DFT results

r2SCAN+U run on orthorhombic MnFe2Sn2O7(OH)3 (Pmn2_1) finished: volume of the unit cell = 345.6 Å³, number of atoms in the cell = 36